## LiN₂Ta in I-42d
PET-MAD-S 1.6 (machine-learned potential) results
conventional cell volume: 210.3 Å³
number of atoms in the cell: 16
volume per atom: 13.15 Å³